Crystal & Space group & Functional & Highest phonon frequency at Γ with the non-analytical term correction [cm⁻¹] & Δn(0) \\
\hline
LiCu2GaTi2O8 & Imm2 & r²SCAN+U, with HSE06's ε∞ & 745 & 3.68 \\